Simulation summary

HSE06 hybrid DFT predicts that an Y-on-Ti substitution complexed with a N-on-O substitution in anatase TiO₂ (space group I4₁/amd) (remark: N_O–Y_Ti(+6) may not be converged; the host may rearrange around N_O–Y_Ti(+6)) has a total magnetisation (charge state +6) of 0 μB.
r2SCAN meta-GGA predicts that SrAuZn2In (space group I4mm) has a L* value of 87, an a* coordinate in CIELAB color space of 1, a b* value of 3 and a chroma (C*_ab) of 3.
r2SCAN+rVV10 predicts that TlSbTeSe (space group R3m) has an energy above hull (E_hull) of 5 meV/atom, a cohesive energy of 2.90 eV atom⁻¹, a mass density of 7.17 g/cc and a formation energy with SOC of -0.275 eV atom⁻¹.
r2SCAN meta-GGA predicts that Sr₃AgAl₃Ge₂ (space group P6̄2m) has a 4d-projected local density of states at the Fermi level per eV per strontium atom of 0.16, a 4d-projected local density of states at the Fermi level per eV per silver atom of 0.048, a 3p-projected local density of states at the Fermi level per eV per aluminum atom of 0.18, a 4s-projected local density of states at the Fermi level per eV per germanium atom of 0.030 and a 4p-projected local density of states at the Fermi level per eV per germanium atom of 0.21.